* I4̄2m Cu₂ZnGeS₄(001)/Fm3̄m Cs₂PbCl₆(100): r2SCAN+rVV10 with HSE06 band edges valence band offset (film relative to the substrate) 1.60 eV, conduction band offset (film relative to the substrate) 0.84 eV
* P4₂/mnm SnO₂(100)/P3̄m1 SnS₂(0001), fit 2: r2SCAN+rVV10 with HSE06 band edges valence band offset (film relative to the substrate) -1.77 eV, conduction band offset (film relative to the substrate) -1.20 eV